Within r²SCAN with spin–orbit coupling, holes in the valence band of HgGa4As4S (R3m, #160) (remark: The undoped crystal's own electrons and holes change the coefficient by 10 μV/K or more up to 10¹⁸ per cm³ at 900 K, and the second set's often at heavier doping and lower temperature too. Those values hang on the gap, and on giving electrons and holes the same relaxation time. r2SCAN usually makes a gap too narrow. HSE06 gives these bands a gap of 1.01 eV) is found to have a peak relaxation-time-normalized power factor at 300 K with S at least 100 μV K⁻¹ in absolute value of 3.5 ×10¹⁰ W/(m K² s).

Within HSE06 with spin–orbit coupling, electrons in Ag2Ga2Se3S (C2) is found to have a peak τ-scaled power factor σS²/τ at 300 K of 1.5 ×10¹⁰ W/(m K² s), a peak τ-scaled power factor σS²/τ at 600 K of 4.1 ×10¹⁰ W/(m K² s) and a peak τ-scaled power factor σS²/τ at 900 K of 7.3 ×10¹⁰ W/(m K² s).

Holes in Cd2Zn2TeSe3 (C2) was studied in r²SCAN with spin–orbit coupling, where its peak relaxation-time-normalized power factor at 600 K with S at least 100 μV K⁻¹ in absolute value equals 20 ×10¹⁰ W/(m K² s).

Within r²SCAN with spin–orbit coupling, holes in HgPdP2O7 (C2/c) (remark: The undoped crystal's own electrons and holes change the coefficient by 10 μV/K or more up to 10¹⁸ per cm³ at 900 K, and the second set's often at heavier doping and lower temperature too. Those values hang on the gap, and on giving electrons and holes the same relaxation time. r2SCAN usually makes a gap too narrow. HSE06 gives these bands a gap of 3.38 eV; The holes are so heavy that they may hop rather than move in bands, which the calculation assumes) is found to have a peak τ-scaled power factor σS²/τ at 300 K of 11 ×10¹⁰ W/(m K² s), a peak τ-scaled power factor σS²/τ at 600 K of 11 ×10¹⁰ W/(m K² s) and a peak τ-scaled power factor σS²/τ at 900 K of 9.6 ×10¹⁰ W/(m K² s).

Electrons in SiO2 (C2221) was studied in HSE06 with spin–orbit coupling, where its peak τ-scaled power factor σS²/τ at 300 K equals 3.1 ×10¹⁰ W/(m K² s), its peak τ-scaled power factor σS²/τ at 600 K equals 8.7 ×10¹⁰ W/(m K² s) and its peak τ-scaled power factor σS²/τ at 900 K equals 16 ×10¹⁰ W/(m K² s).

Holes in the valence band of Cu4HfTe4 (I-42m, #121) was studied in HSE06 with spin–orbit coupling, where its peak τ-scaled power factor σS²/τ at 300 K equals 14 ×10¹⁰ W/(m K² s), its peak τ-scaled power factor σS²/τ at 600 K equals 38 ×10¹⁰ W/(m K² s) and its peak τ-scaled power factor σS²/τ at 900 K equals 56 ×10¹⁰ W/(m K² s).

Within HSE06 with spin–orbit coupling, holes in the valence band of K2Zr(IO3)6 (R-3, #148) is found to have a peak τ-scaled power factor σS²/τ at 300 K of 6.7 ×10¹⁰ W/(m K² s), a peak τ-scaled power factor σS²/τ at 600 K of 9.4 ×10¹⁰ W/(m K² s) and a peak τ-scaled power factor σS²/τ at 900 K of 10 ×10¹⁰ W/(m K² s).

Holes in BaSrCr2O8 (R-3) was studied in r²SCAN with spin–orbit coupling (remark: The holes are so heavy that they may hop rather than move in bands, which the calculation assumes), where its peak τ-scaled power factor σS²/τ at 300 K equals 19 ×10¹⁰ W/(m K² s), its peak τ-scaled power factor σS²/τ at 600 K equals 20 ×10¹⁰ W/(m K² s) and its peak τ-scaled power factor σS²/τ at 900 K equals 18 ×10¹⁰ W/(m K² s).